Formula  Space group  Case  Method  Remark  Result
majindeite (Mg2Mo3O8)  -  -  hybrid DFT (HSE06)  -  computed Eg 2.98 eV
PS  P2_1/c, No. 14  -  r2SCAN+rVV10  -  bulk modulus B0 14 GPa
HfZr2Pd9  P4/mmm, No. 123  -  DFT (r2SCAN)  -  Hf–Pd nearest-neighbor distance 2.81 Å; shortest Pd–Pd bond length 2.81 Å; Zr–Pd nearest-neighbor distance 2.82 Å
inverse spinel magnesium gallate  Imma, No. 74  V_O center, 8i site at (0.24, 0.25, 0.0)  hybrid DFT (HSE06)  further charges may be stable  (+2/0) CTL above the VBM 3.01 eV; (+2/0) CTL below the CBM 1.54 eV
Cs2CrCl5·4H2O  C2/c  -  r2SCAN+U shifted to the HSE06 gap  -  real part of the refractive index at 589 nm with the electric field 26° off the a axis 1.57; real part of the refractive index for E ∥ b at 589 nm 1.59; n (λ = 589 nm, E at 55° to c) 1.68
Rb2XeF8  Imm2, No. 44  -  DFT (r2SCAN)  -  convex hull distance ΔE_hull 0.0 meV per atom; atomization energy per atom 2.40 eV atom⁻¹; density ρ 3.92 g/cm3; energy of formation including the spin-orbit interaction -1.618 eV atom⁻¹
Na4CeY3S8  R-3m  -  DFT (r2SCAN)  -  convex hull distance ΔE_hull 6 meV per atom; atomization energy per atom 4.89 eV atom⁻¹; density ρ 3.38 g/cm3
orthorhombic lithium magnesium nitride  -  -  DFT (r2SCAN)  -  ΔE(VB1–VB2) 0.00 eV